formula; symmetry; functional; remark; magnetic moment [μB/formula unit]
C12H24MnN6O2S4; P21/c, no. 14; optB88-vdW+U; another spin order may be lower; 5.00